Calculated properties

ensemble Monte Carlo (on r2SCAN's valleys corrected by HSE06) gives InSnO3 in P-31m, no. 162 an electron peak velocity v_peak of 2.91 10⁷ cm/s, a field E at which electron vd reaches 90% of v_max of 180 kV/cm, a MC-simulated electron mobility μn along the applied field of 370 cm2/V·s, an average energy per electron in an electric field of 100 kV/cm of 0.078 eV, a transient electron drift velocity averaged over the initial 50 nm at 100 kV/cm of 1.77 10⁷ cm/s and an electron drift velocity at 100 kV/cm of 1.91 10⁷ cm/s.

DFT (r2SCAN) gives a Ga–N defect pair (Ga(Al)–N(O)) in θ-alumina a relative energy of the most stable configuration found at 3.28 Å separation (q = -1, closest pair set to zero) of 0.31 eV, a relative energy of the most stable configuration found at 3.42 Å separation (q = -1, closest pair set to zero) of 0.31 eV, a relative energy of the most stable configuration found at 4.1 Å separation (q = -1, closest pair set to zero) of 0.33 eV, a relative energy of the most stable configuration found at 4.21 Å separation (q = -1, closest pair set to zero) of 0.32 eV, a relative energy of the most stable configuration found at 4.23 Å separation (q = -1, closest pair set to zero) of 0.33 eV and a relative energy of the most stable configuration found at 4.39 Å separation (q = -1, closest pair set to zero) of 0.32 eV.